PBE predicts that elemental gallium (Ga) (space group #64) has a volume of the conventional unit cell of 165.6 Å³, a number of atoms in the cell of 8 and a volume per atom of 20.70 Å³. r2SCAN predicts that NeIr4P12 (space group Im-3) has a volume of the conventional unit cell (34 atoms) of 522.9 Å³.